DFT results

Calculations on LaScO3 (Imma, #74) with r²SCAN+rVV10 yield a B0 of 168 GPa.